| Compound | Space group | Method | Result |
|---|---|---|---|
| B2Co2Nb | P2_1/m | r2SCAN | Bader volume averaged over Nb sites 11.8 Å³; Bader volume averaged over Co sites 10.3 Å³; Bader volume averaged over B sites 7.9 Å³ |
| C15H13BrO3S | P2_1 | r2SCAN+rVV10 | Bader volume averaged over C sites 9.9 Å³; Bader volume averaged over H sites 6.3 Å³; Bader volume averaged over O sites 15.4 Å³; Bader volume averaged over S sites 24.2 Å³; Bader volume averaged over Br sites 35.8 Å³ |
| GaAmTeO6 | P-31c | r2SCAN | Bader volume averaged over Ga sites 6.9 Å³; Bader volume averaged over Am sites 18.4 Å³; Bader volume averaged over Te sites 8.4 Å³; Bader volume averaged over O sites 13.8 Å³ |
| GaNi6Zn5 | P2/m | r2SCAN | Bader volume averaged over Ni sites 12.0 Å³; Bader volume averaged over Zn sites 11.1 Å³; Bader volume averaged over Ga sites 11.8 Å³ |
| C12H10Br2HgN2 | P-1 | r2SCAN+rVV10 | Bader volume averaged over N sites 13.2 Å³; Bader volume averaged over H sites 6.2 Å³; Bader volume averaged over Hg sites 22.7 Å³; Bader volume averaged over C sites 10.4 Å³; Bader volume averaged over Br sites 38.2 Å³ |
| AsLa5Sn2 | I4/mcm | r2SCAN | Bader volume averaged over La sites 28.0 Å³; Bader volume averaged over Sn sites 36.8 Å³; Bader volume averaged over As sites 37.5 Å³ |
| Dy2EuS4 | Pnma | r2SCAN | Bader volume averaged over Eu sites 20.1 Å³; Bader volume averaged over Dy sites 15.6 Å³; Bader volume averaged over S sites 29.1 Å³ |
| Sr2UNpO6 | P21/c | r2SCAN+U | Bader volume averaged over Sr sites 17.2 Å³; Bader volume averaged over U sites 17.0 Å³; Bader volume averaged over Np sites 16.5 Å³; Bader volume averaged over O sites 15.4 Å³ |
| B2CoFe | Pmn2_1 | r2SCAN | Bader volume averaged over Fe sites 8.7 Å³; Bader volume averaged over Co sites 8.8 Å³; Bader volume averaged over B sites 6.9 Å³ |
| Ge3O8Zn2 | C2/m | r2SCAN | Bader volume averaged over Zn sites 9.9 Å³; Bader volume averaged over Ge sites 6.1 Å³; Bader volume averaged over O sites 12.1 Å³ |
| CuF6LiRb | Imma | r2SCAN | Bader volume averaged over Rb sites 27.9 Å³; Bader volume averaged over Li sites 2.8 Å³; Bader volume averaged over Cu sites 6.5 Å³; Bader volume averaged over F sites 14.3 Å³ |
| As2NNi2Sr2 | C2/m | r2SCAN | Bader volume averaged over Sr sites 18.4 Å³; Bader volume averaged over Ni sites 13.6 Å³; Bader volume averaged over As sites 27.1 Å³; Bader volume averaged over N sites 14.0 Å³ |
| Ru2TaZn | P4/mmm | r2SCAN | Bader volume averaged over Ta sites 12.5 Å³; Bader volume averaged over Ru sites 17.1 Å³; Bader volume averaged over Zn sites 11.3 Å³ |
| AuCu3Ge4Y2 | P-4m2 | r2SCAN | Bader volume averaged over Y sites 15.9 Å³; Bader volume averaged over Cu sites 14.7 Å³; Bader volume averaged over Au sites 22.3 Å³; Bader volume averaged over Ge sites 19.2 Å³ |
| C4H10INO | P2_1/c | r2SCAN+rVV10 | Bader volume averaged over C sites 7.8 Å³; Bader volume averaged over H sites 5.8 Å³; Bader volume averaged over O sites 13.9 Å³; Bader volume averaged over N sites 10.2 Å³; Bader volume averaged over I sites 54.1 Å³ |
| CuGe2Rh4 | R-3m | r2SCAN | Bader volume averaged over Rh sites 16.2 Å³; Bader volume averaged over Cu sites 9.7 Å³; Bader volume averaged over Ge sites 12.1 Å³ |